{"formula": "Na3FeRh2O6", "sg": "C2/m, no. 12", "xc": "HSE06", "calculated band gap [eV]": 2.91}
{"formula": "C12H22N2O2S2", "sg": "P-1, no. 2", "xc": "HSE06", "calculated band gap [eV]": 5.40}
{"formula": "Mo3SSe3Te2", "sg": "Cm, no. 8", "xc": "rev-vdW-DF2", "calculated band gap [eV]": 0.00}
{"formula": "hohmannite (Fe2O(SO4)2·8H2O)", "xc": "HSE06", "calculated band gap [eV]": 4.07}
{"formula": "Y2Ga4ScAlN8", "sg": "Amm2, no. 38", "case": "under uniaxial strain of -2% in the [001] direction", "xc": "DD-r²SCANH", "calculated band gap [eV]": 2.90}
{"formula": "VMnIn", "sg": "I4mm, no. 107", "xc": "HSE06", "calculated band gap [eV]": 0.00}
{"formula": "C2N4O4S3", "sg": "C2/c, no. 15", "xc": "rVV10", "calculated band gap [eV]": 1.54}
{"formula": "Sr2Ca2Cd2As2SbP", "sg": "Cm, no. 8", "xc": "HSE06", "calculated band gap [eV]": 1.24}
{"formula": "YCoAl3", "sg": "Pnma, no. 62", "xc": "r2SCAN", "calculated band gap [eV]": 0.00}
{"formula": "TlFe(CO3)2", "sg": "R-3, no. 148", "xc": "r²SCAN+U", "calculated band gap [eV]": 2.33}
{"formula": "Ba3IrN3", "sg": "P63/m, no. 176", "xc": "HSE06", "calculated band gap [eV]": 0.00}
{"formula": "Cs3NaOs2O8", "sg": "P-3m1", "xc": "HSE06", "calculated band gap [eV]": 2.47}